At the r²SCAN+U level, CoIn(BO3)2 (R-3, no. 148) shows a number of 2p electrons per boron atom in filled states of 1.0, a VBM-referenced center of mass of the occupied B 2p partial DOS of -4.91 eV, a number of 2p electrons per oxygen atom in filled states of 4.9 and a VBM-referenced center of mass of the occupied O 2p partial DOS of -3.33 eV.
According to r²SCAN+U, Cs4PuCl6 (Cmce, no. 64) has a number of 5p electrons per cesium atom in filled states of 6.0, a VBM-referenced center of mass of the occupied Cs 5p partial DOS of -10.91 eV, a number of 6d electrons per plutonium atom in filled states of 1.0, a VBM-referenced center of mass of the occupied Pu 6d partial DOS of -5.83 eV, a number of 5f electrons per plutonium atom in filled states of 6.0 and a VBM-referenced center of mass of the occupied Pu 5f partial DOS of -0.33 eV.
According to r²SCAN, PdAm(IO3)4 (P1, no. 1) has a number of 5p electrons per iodine atom in filled states of 2.2, a VBM-referenced center of mass of the occupied I 5p partial DOS of -7.31 eV, a number of 2p electrons per oxygen atom in filled states of 4.8 and a VBM-referenced center of mass of the occupied O 2p partial DOS of -4.71 eV.
According to r²SCAN, RhInSn3 (C2/m, no. 12) has a number of 5s electrons per tin atom in filled states of 1.5, a Sn 5s-band center vs. EF (occupied states) of -6.93 eV, a number of 5p electrons per tin atom in filled states of 2.4 and a Sn 5p-band center vs. EF (occupied states) of -3.18 eV.
At the r²SCAN level, Ca2AcBiO6 (R3, no. 146) shows a number of 6s electrons per bismuth atom in filled states of 1.0, a VBM-referenced center of mass of the occupied Bi 6s partial DOS of -7.97 eV, a number of 6p electrons per bismuth atom in filled states of 1.2, a VBM-referenced center of mass of the occupied Bi 6p partial DOS of -3.33 eV, a number of 6d electrons per actinium atom in filled states of 1.2 and a VBM-referenced center of mass of the occupied Ac 6d partial DOS of -1.91 eV.
According to r²SCAN+rVV10, SrAs2O4 (C2, no. 5) has a number of 4s electrons per arsenic atom in filled states of 1.4, a VBM-referenced center of mass of the occupied As 4s partial DOS of -6.68 eV, a number of 4p electrons per arsenic atom in filled states of 1.7, a VBM-referenced center of mass of the occupied As 4p partial DOS of -3.43 eV, a number of 2p electrons per oxygen atom in filled states of 5.0 and a VBM-referenced center of mass of the occupied O 2p partial DOS of -2.68 eV.
At the r²SCAN level, CaIrPtGe2 (I-4m2, no. 119) shows a number of 5d electrons per iridium atom in filled states of 8.2, an Ir 5d-band center vs. EF (occupied states) of -3.40 eV, a number of 5d electrons per platinum atom in filled states of 9.0, a Pt 5d-band center vs. EF (occupied states) of -4.49 eV, a number of 4s electrons per germanium atom in filled states of 1.5 and a Ge 4s-band center vs. EF (occupied states) of -9.80 eV.
At the r²SCAN level, YTaGa (P4/nmm, no. 129) shows a number of 4d electrons per yttrium atom in filled states of 1.9, an Y 4d-band center vs. EF (occupied states) of -1.74 eV, a number of 5d electrons per tantalum atom in filled states of 4.0, a Ta 5d-band center vs. EF (occupied states) of -1.57 eV, a number of 4s electrons per gallium atom in filled states of 1.1 and a Ga 4s-band center vs. EF (occupied states) of -6.45 eV.
According to r²SCAN+rVV10, Li2TlNp3Se6 (C2/m, no. 12) has a number of 4p electrons per selenium atom in filled states of 4.6 and a VBM-referenced center of mass of the occupied Se 4p partial DOS of -3.08 eV.
At the r²SCAN level, HfNbO4 (P2_1/c, no. 14) shows a number of 5d electrons per hafnium atom in filled states of 1.6, a Hf 5d-band center vs. EF (occupied states) of -6.38 eV, a number of 4d electrons per niobium atom in filled states of 2.8, a Nb 4d-band center vs. EF (occupied states) of -4.98 eV, a number of 2p electrons per oxygen atom in filled states of 4.9 and an O 2p-band center vs. EF (occupied states) of -5.48 eV.
At the r²SCAN level, Y3Au2Al4 (C2/m, no. 12) shows a number of 4d electrons per yttrium atom in filled states of 2.1, an Y 4d-band center vs. EF (occupied states) of -2.43 eV, a number of 5d electrons per gold atom in filled states of 9.5, an Au 5d-band center vs. EF (occupied states) of -5.33 eV, a number of 3p electrons per aluminum atom in filled states of 2.4 and an Al 3p-band center vs. EF (occupied states) of -2.67 eV.
According to r²SCAN+rVV10, RbKFe2P2 (P4mm, no. 99) has a number of 4p electrons per rubidium atom in filled states of 6.0, a Rb 4p-band center vs. EF (occupied states) of -12.90 eV, a number of 3p electrons per potassium atom in filled states of 6.0, a K 3p-band center vs. EF (occupied states) of -15.44 eV, a number of 3d electrons per iron atom in filled states of 6.7 and a Fe 3d-band center vs. EF (occupied states) of -3.19 eV.